First-principles data

Task: estimate the DFT-PBE result for the indium gallium nitride InGaN2 (space group P-4m2).
Answer: cell volume V 55.18 Å³, number of formula units Z 1 and volume per atom 13.79 Å³

Task: estimate the MACE-MPA-0 (machine-learned potential) result for orthorhombic perovskite rubidium niobate.
Answer: volume of the conventional unit cell 146.0 Å³ and number of formula units Z 2

Q: What does r²SCAN+rVV10 give for the lithium tin telluride Li2SnTe3 (space group C2/m)?
A: The volume of the conventional unit cell is 638.4 Å³ and the number of atoms in the cell is 24.

Task: estimate the DFT-r2SCAN result for the Ca-Au-In compound Ca3Au2In9 (space group Immm).
Answer: volume of the unit cell 694.4 Å³, number of atoms in the cell 28 and volume per atom 24.80 Å³

Task: estimate the DFT-r2SCAN result for the Ni-Pt compound Ni4Pt5 (space group I4/mmm).
Answer: conventional cell volume (18 atoms) 242.1 Å³

Task: estimate the DFT-HSE06 result for the strontium cobalt oxide Sr3CoO6 (space group C2/m).
Answer: volume of the unit cell 277.2 Å³, number of atoms in the cell 20 and volume per atom 13.86 Å³

Task: estimate the r²SCAN+D4 result for CN2S2Cl2 (space group P2/c).
Answer: conventional cell volume 269.9 Å³ and number of formula units Z 2

Task: estimate the DFT-PBE result for rock-salt strontium sulfide.
Answer: unit cell volume (8 atoms) 222.7 Å³